Q: What does DFT (r2SCAN) give for Na2BeF4 (space group P21/c)?
A: The isochoric heat capacity (50 K) is 26.6 J/(mol K), the isochoric heat capacity (100 K) is 70.7 J/(mol K), the isochoric heat capacity (200 K) is 116.9 J/(mol K), the isochoric heat capacity (298 K) is 138.6 J/(mol K), the isochoric heat capacity (600 K) is 162.4 J/(mol K) and the isochoric heat capacity (1000 K) is 170.1 J/(mol K).

Task: estimate the DFT (r2SCAN) result for SrGa (space group P-1).
Answer: energy above hull 35 meV/atom, cohesive energy 2.78 eV/atom, states at Fermi level 0.55 per eV per atom, unenhanced Sommerfeld coefficient 2.60 mJ/(mol K²) and density 4.44 g/cm³

Q: What does DFT (r2SCAN) give for Ba2AgSbO6 (space group I4/m)?
A: The vibrational entropy (50 K) is 24 J/(mol K), the vibrational entropy (100 K) is 79 J/(mol K), the vibrational entropy (200 K) is 179 J/(mol K), the vibrational entropy (298 K) is 256 J/(mol K), the vibrational entropy (600 K) is 414 J/(mol K) and the vibrational entropy (1000 K) is 537 J/(mol K).

Q: What does r²SCAN+rVV10 give for a-In-Sn-Ge-Si-O (cation ratio In:Sn:Ge:Si = 42:27:18:13) (remark: a learned potential made the glass)?
A: The vibrational entropy at 300 K is 2.37 k_B per atom and the zero-point energy is 72.4 meV/atom.

Task: estimate the DFT (r2SCAN) result for BaCu4Se4 (space group I4/m).
Answer: energy above hull 99 meV/atom, cohesive energy 3.67 eV/atom, states at Fermi level 0.81 per eV per atom, unenhanced Sommerfeld coefficient 17.10 mJ/(mol K²) and density 6.02 g/cm³

Task: estimate the DFT (r2SCAN) result for Ca2Rh2Ga3Sn (space group Cm).
Answer: energy above hull 41 meV/atom, cohesive energy 4.04 eV/atom, states at Fermi level 0.46 per eV per atom, unenhanced Sommerfeld coefficient 8.72 mJ/(mol K²), density 6.44 g/cm³ and formation energy with spin-orbit coupling -0.687 eV/atom

Q: What does DFT (r2SCAN) give for Ti2FeAs (space group P2_1/m)?
A: The energy above hull is 185 meV/atom, the cohesive energy is 4.76 eV/atom, the states at Fermi level is 0.61 per eV per atom, the unenhanced Sommerfeld coefficient is 5.72 mJ/(mol K²) and the density is 6.19 g/cm³.

Task: estimate the r²SCAN+rVV10 result for Ge8Se7S (space group P-1).
Answer: isochoric heat capacity (50 K) 154 J/(mol K), isochoric heat capacity (100 K) 282 J/(mol K), isochoric heat capacity (200 K) 362 J/(mol K), isochoric heat capacity (298 K) 381 J/(mol K), isochoric heat capacity (600 K) 395 J/(mol K) and isochoric heat capacity (1000 K) 397 J/(mol K)

Q: What does DFT (r2SCAN) give for La2Sc3In4 (space group P2_1/c)?
A: The energy above hull is 7 meV/atom, the cohesive energy is 3.85 eV/atom, the states at Fermi level is 0.59 per eV per atom, the unenhanced Sommerfeld coefficient is 12.51 mJ/(mol K²) and the density is 5.83 g/cm³.

Q: What does DFT (r2SCAN) give for Pd5Se8 (space group F-43m)?
A: The isochoric heat capacity (50 K) is 99 J/(mol K), the isochoric heat capacity (100 K) is 213 J/(mol K), the isochoric heat capacity (200 K) is 289 J/(mol K), the isochoric heat capacity (298 K) is 307 J/(mol K), the isochoric heat capacity (600 K) is 320 J/(mol K) and the isochoric heat capacity (1000 K) is 322 J/(mol K).

Task: estimate the PBEsol+DMFT result for Ti4SnTe8 (space group F-43m).
Answer: electronic heat capacity coefficient γ 77.09 mJ/(mol K²)

Task: estimate the DFT (PBEsol) result for GaAlAs2 (space group P2_1/m).
Answer: lowest optical phonon at the zone centre (negative if imaginary) 45.20 cm⁻¹, mean linear thermal expansion coefficient at 300 K 5.614 10⁻⁶/K, mean Grüneisen parameter at 300 K 0.674, heat capacity at constant pressure at 300 K 91.48 J/(mol K) and entropy at 298.15 K 123.88 J/(mol K)

Q: What does DFT (r2SCAN) give for BaSrCuO3 (space group C2/m)?
A: The vibrational entropy (50 K) is 12.0 J/(mol K), the vibrational entropy (100 K) is 44.4 J/(mol K), the vibrational entropy (200 K) is 108.6 J/(mol K), the vibrational entropy (298 K) is 157.8 J/(mol K), the vibrational entropy (600 K) is 254.4 J/(mol K) and the vibrational entropy (1000 K) is 329.4 J/(mol K).

Q: What does DFT (r2SCAN) give for Hf2AlB2 (space group Cmmm)?
A: The energy above hull is 82 meV/atom, the cohesive energy is 6.49 eV/atom, the states at Fermi level is 0.23 per eV per atom, the unenhanced Sommerfeld coefficient is 2.75 mJ/(mol K²), the density is 10.25 g/cm³ and the formation energy with spin-orbit coupling is -0.751 eV/atom.

Q: What does PBEsol+DMFT give for TiLiAu (space group I4mm) (cell parameters taken from TiPdAu)?
A: The electronic heat capacity coefficient γ is 9.636 mJ/(mol K²).

Task: estimate the DFT (r2SCAN) result for TaWMoMn (space group F-43m).
Answer: energy above hull 129 meV/atom, cohesive energy 6.19 eV/atom, states at Fermi level 0.31 per eV per atom, unenhanced Sommerfeld coefficient 2.92 mJ/(mol K²), density 14.33 g/cm³ and formation energy with spin-orbit coupling 0.005 eV/atom